{"compound": "LiSr2AuO4", "space_group": "P4/mmm, tetragonal", "method": "DFT (r2SCAN)", "V/N [Å3/atom]": 14}
{"compound": "PdZnAgCu", "space_group": "P4mm", "method": "PET-OMAD-S (machine-learned potential)", "lowest optical phonon frequency at Γ (imaginary shown as negative) [cm-1]": 126.5}
{"compound": "C30H24CoN8O10", "space_group": "P-1, triclinic", "method": "r2SCAN+rVV10", "C44 [GPa]": 25.2, "C55 [GPa]": 21.1, "C66 [GPa]": 33.1, "C14 [GPa]": 17.3, "C15 [GPa]": -12.0, "C16 [GPa]": -11.6}
{"compound": "K6NiCl8", "space_group": "Fm-3m, cubic", "method": "r2SCAN+U+rVV10", "average Bader charge of K [e]": 0.85, "average Bader charge of Ni [e]": 1.21, "average Bader charge of Cl [e]": -0.79}